r2SCAN+rVV10 gives monoclinic Cu2 Ni1 Te3 (P2₁/m, No. 11) a lightness (L*) of 75, an a* of 5, a b* of 21 and a C* (CIELAB color) of 22.
r²SCAN predicts that LaRu3Si2 (P6/mmm) has a free-carrier plasma energy without interband screening of 2.45 eV, an unscreened plasma energy (minimum over polarisation directions) of 1.92 eV, a lowest-energy plasmon of 15.88 eV, an αs (opaque sample) of 50 %, a light transmittance τv of a 10 nm layer of 25 % and a bandwidth of hyperbolic dispersion of 0.00 eV.
PET-MAD-S 1.6 (machine-learned potential) gives trigonal Al1 Ga3 In2 N6 (P3m1, No. 156) a lowest zone-center optical phonon frequency (negative if imaginary) of 59.17 cm-1, a direction-averaged lattice contribution to the thermal conductivity at 300 K of 73.62 W m-1 K-1, a phonon thermal conductivity κph in the plane normal to c at 300 K of 85.81 W m-1 K-1, a c-axis lattice thermal conductivity at 300 K of 49.23 W m-1 K-1 and a lattice thermal conductivity (κxx + κyy + κzz)/3 at 300 K with one isotope per element of 78.75 W m-1 K-1.
r²SCAN gives BiPt3O6 (Cmmm) a stiffness coefficient c44 of 44.7 GPa, a stiffness coefficient c55 of 44.9 GPa and a stiffness coefficient c66 of 87.7 GPa.
r²SCAN gives tetragonal Ta3 V1 W2 (P4/mmm, No. 123) an average partial charge on tantalum by Bader partitioning of 0.43 e, an average partial charge on vanadium by Bader partitioning of 0.29 e and an average partial charge on tungsten by Bader partitioning of -0.80 e.
SCAN gives Ni7Al (I4/mmm) a magnetic moment per atom of 0.48 μB/atom.
HSE06+SOC gives the gallium phosphide/AlGaP (Al fraction 0.75) heterojunction (substrate: GaP(001)) a band offset CBM(second layer) − CBM(first layer) of -0.453 eV, a band offset VBM(first layer) − VBM(second layer) of 0.441 eV, a calculated Eg(first layer) of 2.22 eV and a calculated Eg(second layer) of 2.21 eV.
r2SCAN+U predicts that trigonal Co1 Mn1 O6 W1 (P3̄1c, No. 163) has a lattice vibrational free energy at 50 K of 74 meV/atom, a lattice vibrational free energy at 100 K of 72 meV/atom, a lattice vibrational free energy at 200 K of 65 meV/atom, a lattice vibrational free energy at 298 K of 51 meV/atom, a lattice vibrational free energy at 600 K of -27 meV/atom and a lattice vibrational free energy at 1000 K of -185 meV/atom.
r2SCAN+rVV10 predicts that triclinic C₁₀H₁₁Br₂CuNO₅S (P1̄, No. 2) has a number of electrons in occupied 2p states per C atom of 2.7, a DOS-weighted average of E − E_VBM over occupied C 2p states of -5.65 eV, a number of electrons in occupied 2p states per O atom of 4.8, a DOS-weighted average of E − E_VBM over occupied O 2p states of -4.32 eV, a number of electrons in occupied 3p states per S atom of 1.4 and a DOS-weighted average of E − E_VBM over occupied S 3p states of -7.32 eV.
r2SCAN+rVV10 predicts that the hexagonal silicon nitride (101̄0)/gold(I) iodide (001) interface has a work of separation of 0.318 J m⁻², a shortest interfacial contact distance of 2.90 Å and an interface dipole of 1.74 eV.
r2SCAN+rVV10 with HSE06 band edges predicts that P63/m Si3N4(10-10) on P-421m BaTe3(100) has a band offset VBM(film) − VBM(substrate) of -1.83 eV and a band offset CBM(film) − CBM(substrate) of 2.58 eV.
r2SCAN+rVV10 gives rhombohedral As2 Fr1 Pa1 (R3̄m, No. 166) a heat of formation of -0.94 eV atom⁻¹.